Computed values

Within PBE, B31 NiSi is found to have a conventional cell volume (Z = 4) of 98.05 Å³.